Q: What does hybrid DFT (HSE06) give for a Ga-on-Te antisite in chalcopyrite GaAgTe2?
A: The ZPL of the conduction-band-to-defect transition (initial charge state 0) is 0.70 eV and the average phonon energy for electron capture in charge state 0 is 15 meV.

Task: estimate the DD-RSH-CAM result for monoclinic Ga2Se3 (+1.5% biaxial strain in the (010) plane).
Answer: computed band gap 2.35 eV
When unstrained Ga2Se3 (β, Cc) is measured, the band gap is 1.98 eV (300 K, indirect, optical absorption).